Simulation summary

MoTmO4F (space group No. 12), missing fluorine atom (VF)
functional: r²SCAN with HSE06 band edges
remark: further charges may be stable
emission bandwidth at 300 K for hole capture by a center of charge 0: 0.76 eV

Ca2MgWO6 (space group P21/c), Li on Ca's site
functional: r²SCAN with HSE06 band edges
emission linewidth at 300 K for electron capture by the 0 charge state: 0.73 eV

CrVO4-type indium phosphate, indium self-interstitial (In(i))
functional: r²SCAN with HSE06 band edges
remark: further charges may be stable
emission bandwidth at 300 K for hole capture by a center of charge +1: 0.72 eV

zinc-blende AlP (space group F-43m), Al on P's site
functional: r²SCAN with HSE06 band edges
remark: further charges may be stable
emission bandwidth at 300 K for hole capture by a center of charge 0: 0.35 eV

alpha-aluminium fluoride (space group No. 167), magnesium atom occupying an aluminum lattice site (MgAl)
functional: HSE
remark: further charges may be stable
emission linewidth at 300 K for electron capture by the 0 charge state: 1.06 eV

Hf3GeO8 (space group No. 121), missing oxygen atom (VO), 8i Wyckoff site with reduced coordinates (0.21, 0.21, 0.41)
functional: r²SCAN with HSE06 band edges
emission bandwidth at 300 K for hole capture by a center of charge +1: 0.86 eV

ZnMgSe2 (space group No. 122), lithium atom occupying a zinc lattice site (LiZn)
functional: r²SCAN+rVV10 with HSE06 band edges
remark: further charges may be stable
emission linewidth at 300 K for electron capture by the 0 charge state: 0.43 eV

MoErO4F (space group No. 14), oxygen-on-fluorine antisite (OF)
functional: r²SCAN with HSE06 band edges
emission linewidth at 300 K for electron capture by the 0 charge state: 0.78 eV

TiSn9O20 (space group C2/m), Al on Sn's site, site 2c at 0 0 0.5
functional: r²SCAN with HSE06 band edges
remark: further charges may be stable
emission linewidth at 300 K for electron capture by the 0 charge state: 0.71 eV

Ca2SnO4 (space group Pbam), O vacancy, site 4g at 0.23 0.05 0
functional: DD-RSH-CAM
remark: further charges may be stable
emission bandwidth at 300 K for hole capture by a center of charge +1: 0.67 eV

HgMg3Se4 (space group No. 215), chromium atom occupying a magnesium lattice site (CrMg)
functional: r²SCAN+rVV10 with HSE06 band edges
emission linewidth at 300 K for electron capture by the +1 charge state: 0.34 eV

Mg2Ge3O8 (space group No. 12), aluminum atom occupying a germanium lattice site (AlGe), 2a site at (0, 0, 0)
functional: r²SCAN with HSE06 band edges
remark: further charges may be stable
emission linewidth at 300 K for electron capture by the 0 charge state: 0.80 eV